compound; space group; method; remark; result
CoPtAl2; P4/mmm, No. 123; PBE; -; unit cell volume (Z = 1) 52.85 Å³
boron monoxide; I-42d, No. 122; r2SCAN; -; "cell volume V 232.0 Å³; number of atoms in the cell 16; volume per atom 14.50 Å³"
Sc5Pb4; C2/m, No. 12; r2SCAN; -; unit-cell volume (Z = 2) 437.6 Å³
CaSnTe2; P-3m1, No. 164; HSE06+D3; -; volume of the unit cell (Z = 3) 371.9 Å³
Al2InN3; Cmc21, No. 36; PBEsol; -; "conventional cell volume 287.7 Å³; number of atoms in the cell 24"
Mg3CdO4; P2/m, No. 10; SevenNet-0 (machine-learned potential); -; "cell volume 172.2 Å³; number of formula units Z 2"
Th2BeSi; Pmmm, No. 47; r2SCAN; -; unit cell volume (Z = 2) 183.4 Å³
Ga2AlAs2Sb; I-4m2, No. 119; MACE-MPA-0 (machine-learned potential); -; unit cell volume (12 atoms) 305.3 Å³
In5PSb4; R3m; PBE; -; "volume of the conventional unit cell (hexagonal axes) 1034 Å³; number of formula units Z 3"
Zr7Mo16SiO64; C2/m; rev-vdW-DF2; -; "volume of the unit cell 2811 Å³; number of formula units Z 2"
Cu5NiO8; R-3m, No. 166; PBEsol; doubtful; volume of the unit cell (hexagonal axes, 42 atoms) 413.4 Å³
FrTaCl6; P63mc, No. 186; HSEsol; -; "unit cell volume 570.6 Å³; number of atoms in the cell 16; volume per atom 35.66 Å³"
SnC9Si2; P-4m2; PET-OMAD-S (machine-learned potential); -; "cell volume V 102.8 Å³; number of formula units Z 1; volume per atom 8.562 Å³"
VP2; C2/m; SG4; -; unit-cell volume (12 atoms) 157.7 Å³
Ni5Al3; Cmmm; PBE; -; cell volume (Z = 2) 186.6 Å³
Zr4CuP5; P2/m, No. 10; r2SCAN; -; "unit-cell volume 369.2 Å³; number of formula units Z 2"
Hf4NiGaN2; P-6m2; BEEF-vdW; -; unit cell volume (8 atoms) 120.8 Å³
Cu6Si2N; Fm-3m; PET-OMAD-S (machine-learned potential); -; "volume of the unit cell (Z = 4) 416.4 Å³; volume per atom 11.57 Å³"
SrP; P-62m; PET-OMAD-S (machine-learned potential); -; "cell volume V 329.4 Å³; number of atoms in the cell 12"
TaNbMn2Co4; P4/mmm, No. 123; r2SCAN; -; "cell volume 105.7 Å³; number of formula units Z 1"
NaSbHf2O6; I-42m, No. 121; PBEsol; -; volume of the conventional unit cell (20 atoms) 255.3 Å³
GeSiO4; C2221, No. 20; PBEsol; -; unit cell volume (24 atoms) 347.2 Å³
lutetium oxide fluoride; R-3m, No. 166; r2SCAN+rVV10; -; cell volume (hexagonal axes, 18 atoms) 220.5 Å³
Au4Ge4BiSb3; P3m1, No. 156; PBEsol; -; unit-cell volume (Z = 1) 262.7 Å³
Si5GeP8; Pm, No. 6; PBEsol; -; "conventional cell volume 289.8 Å³; number of atoms in the cell 14; volume per atom 20.70 Å³"
SrGa2Bi; P4/mmm, No. 123; PET-MAD-S 1.6 (machine-learned potential); -; cell volume (Z = 1) 105.5 Å³
Ta4Pt4SiGe3; Pm, No. 6; HSE06; -; "unit cell volume 188.1 Å³; number of atoms in the cell 12; volume per atom 15.67 Å³"
Y3InS6; Cmc21, No. 36; r2SCAN+rVV10; -; unit-cell volume (40 atoms) 934.0 Å³
YAlWO6; P312, No. 149; mBEEF; -; unit cell volume (Z = 1) 106.2 Å³
ScTi6Nb; P-6m2, No. 187; PBEsol; -; "unit-cell volume 140.0 Å³; number of formula units Z 1"
Ni3Cu3Sn2; Pmm2; optB88-vdW; -; "unit cell volume (8 atoms) 109.2 Å³; volume per atom 13.65 Å³"
SrPb2As2; R-3m, No. 166; r2SCAN+rVV10; -; "cell volume V (hexagonal axes, 15 atoms) 449.5 Å³; volume per atom 29.97 Å³"